Simulation summary

## potassium strontium oxide (K₂Sr₈O₉) [R3̄m, no. 166]
DFT (r2SCAN) results
net moment: 0.00 μB per atom

## lutetium tantalum oxide (LuTaO₄) [P2₁2₁2₁, no. 19], without spin polarization
DFT (r2SCAN) results
density: 10.40 g/cm³
cohesive energy: 7.37 eV/atom
measured: LuTaO4 (phase not stated): density 9.75 g/cm³

## W2RhAl5 [P4/mmm]
PET-OMat-S (machine-learned potential) results
energy of formation: -0.13 eV per atom

## MgCrSi2O6 [C2/c]
r2SCAN+U+rVV10 results
density: 3.64 g/cm³
energy above competing phases: 45 meV/atom